Computed values

| formula | space group | case | method | result | expt. |
|---|---|---|---|---|---|
| Pb₂TiNbO₆ | P4/mmm, no. 123 | - | PBEsol+DMFT | Sommerfeld parameter γ 7.79 mJ/(mol K²) | - |
| Ti₂MoGa₂ | P4/mbm, no. 127 | - | r²SCAN | E above hull 61 meV atom⁻¹; cohesive energy 4.54 eV per atom; electronic density of states at the Fermi level N(EF) 0.62 per eV per atom; γ_band 7.30 mJ/(mol K²); density ρ 7.02 g/cc | - |
| Sc2Co3Si | P63/mmc | - | PBEsol+DMFT | Sommerfeld parameter γ 15.012 mJ/(mol K²) | - |
| MgZr | P4/nmm | - | r²SCAN | E above hull 0.0 meV atom⁻¹; cohesive energy 3.72 eV per atom; electronic density of states at the Fermi level N(EF) 0.59 per eV per atom; γ_band 2.78 mJ/(mol K²); density ρ 4.17 g/cc | - |
| scandium molybdate (Sc₂Mo₃O₁₂) | Pbcn, no. 60 | - | r2SCAN, harmonic, at constant volume | isochoric heat capacity at 298 K from r2SCAN harmonic lattice dynamics 314 J/(mol K) | - |
| Cd₉Te₇Se₂ | P4̄m2, no. 115 | - | a learned potential, quasi-harmonic to first order, at constant pressure, without any electrons' part, on a structure that the potential relaxed and DFT didn't | heat capacity at constant pressure at 300 K by a learned potential 439 J/(mol K) | - |
| Sc3In2GaN6 | P2/m | - | r²SCAN | lowest zone-centre optic mode frequency (negative when imaginary) 89.90 cm⁻¹; mean linear expansion coefficient α at 300 K 10.35 ppm/K; mode-averaged Grüneisen parameter at T = 300 K 2.182; Cp (300 K) 244.6 J/(mol K); S_298.15 240.6 J/(mol K) | - |
| TlAgV₂O₆ | C2/c, no. 15 | - | r²SCAN | S_vib(50 K) 51 J/(mol K); S_vib(100 K) 114 J/(mol K); S_vib(200 K) 211 J/(mol K); S_vib(298 K) 283 J/(mol K); S_vib(600 K) 433 J/(mol K); S_vib(1000 K) 553 J/(mol K) | - |
| TiIn3 | I4/mmm | - | PBEsol+DMFT | Sommerfeld parameter γ 5.760 mJ/(mol K²) | - |
| Hf₃TiBi₂P₂ | P3m1, no. 156 | - | PBEsol+DMFT | Sommerfeld parameter γ 5.176 mJ/(mol K²) | - |
| Pd₆SnBi₂ | I4mm, no. 107 | - | r²SCAN | E above hull 23 meV atom⁻¹; cohesive energy 3.96 eV per atom; electronic density of states at the Fermi level N(EF) 0.37 per eV per atom; γ_band 7.92 mJ/(mol K²); density ρ 11.23 g/cc; ΔEf with SOC -0.326 eV per atom | - |
| V₃Nb₃Ge₂Si | P6̄2m, no. 189 | at 20 GPa | PBEsol+DMFT | Sommerfeld parameter γ 40.023 mJ/(mol K²) | - |
| Y₂Ga₇ | P3̄m1, no. 164 | - | r²SCAN | E above hull 32 meV atom⁻¹; cohesive energy 3.62 eV per atom; electronic density of states at the Fermi level N(EF) 0.29 per eV per atom; γ_band 6.12 mJ/(mol K²); density ρ 6.51 g/cc | - |
| Rh₆CuNiAl₄ | I4/mmm, no. 139 | (001)-plane biaxial strain: +1.2% | PBEsol+DMFT | Sommerfeld parameter γ 31.39 mJ/(mol K²) | - |
| Cu3Au-type PtNi₃(111) | - | 8.3 Å slab | PBEsol+DMFT | Sommerfeld parameter γ 80.56 mJ/(mol K²) | - |
| RhCuZn₂ | Fm3̄m, no. 225 | - | r²SCAN | E above hull 52 meV atom⁻¹; cohesive energy 3.38 eV per atom; electronic density of states at the Fermi level N(EF) 0.39 per eV per atom; γ_band 3.68 mJ/(mol K²); density ρ 9.56 g/cc | - |
| La₆Ag₅Zn | Immm, no. 71 | - | r²SCAN | E above hull 9 meV atom⁻¹; cohesive energy 3.55 eV per atom; electronic density of states at the Fermi level N(EF) 0.81 per eV per atom; γ_band 22.9 mJ/(mol K²); density ρ 7.21 g/cc | - |
| TaW₂Mo₂ | R3̄m, no. 166 | - | PBEsol+DMFT | Sommerfeld parameter γ 4.905 mJ/(mol K²) | - |
| Cu₄TeSeS₂ | I4̄, no. 82 | - | r²SCAN | E above hull 19 meV atom⁻¹; cohesive energy 3.49 eV per atom; electronic density of states at the Fermi level N(EF) 0.71 per eV per atom; γ_band 13.36 mJ/(mol K²); density ρ 5.55 g/cc; ΔEf with SOC -0.205 eV per atom | - |
| BaFeRhO6 | P312 | - | r2SCAN+U | heat capacity at constant volume (50 K) 32.4 J/(mol K); heat capacity at constant volume (100 K) 72.0 J/(mol K); heat capacity at constant volume (200 K) 135.0 J/(mol K); heat capacity at constant volume (298 K) 171.9 J/(mol K); heat capacity at constant volume (600 K) 207.9 J/(mol K); heat capacity at constant volume (1000 K) 218.7 J/(mol K) | - |
| ScHf5Zr2 | Fmm2 | - | r²SCAN | E above hull 18 meV atom⁻¹; cohesive energy 5.90 eV per atom; electronic density of states at the Fermi level N(EF) 0.63 per eV per atom; γ_band 11.84 mJ/(mol K²); density ρ 10.21 g/cc; ΔEf with SOC 0.002 eV per atom | - |
| BaCoRhAs2 | I-4m2 | - | PBEsol+DMFT | Sommerfeld parameter γ 16.270 mJ/(mol K²) | - |
| PtSnO₄ | I4₁md, no. 109 | - | r2SCAN, harmonic, at constant volume | isochoric heat capacity at 298 K from r2SCAN harmonic lattice dynamics 108.0 J/(mol K) | - |
| potassium tetrachloroplatinate (K₂PtCl₄) | P4/mmm, no. 123 | - | PET-OMAD-S (machine-learned potential) | lowest zone-centre optic mode frequency (negative when imaginary) 82.12 cm⁻¹; mean linear expansion coefficient α at 300 K 43.44 ppm/K; linear thermal expansivity normal to the c-axis at 300 K 26.80 ppm/K; linear thermal expansivity along c at 300 K 76.72 ppm/K; mode-averaged Grüneisen parameter at T = 300 K 1.290; Cp (300 K) 173.60 J/(mol K) | heat capacity 180.2 J/(mol K) (298 K) |